Simulation summary

## Cu3Al [Pmmm]
DFT-r2SCAN results
unscreened free-carrier plasma energy ħω_p: 8.55 eV
unscreened plasma energy (minimum over polarisation directions): 8.33 eV
lowest plasmon energy: 14.67 eV
plasmonic quality factor −ε_1/ε_2 at 633 nm: 2.4
solar absorptance of an opaque sample: 22 %
daylight transmission at 10 nm thickness: 46 %

## MgSi2B12 [Pnma], H at an interstitial site (H(i))
r2SCAN with HSE06 band edges results
(+/-) charge transition level above the VBM: 1.83 eV
(+/-) charge transition level below the CBM: 0.80 eV

## amorphous 33.3La2O3-66.7SrO (mol%)
r2SCAN+rVV10 results
remark: a learned potential made the glass
optical dielectric constant: 3.77
ε_static: 19.8

## Y2Au4ZnAl3 [P-4m2]
DFT-r2SCAN results
electronic DOS at the Fermi energy: 0.45 per eV per atom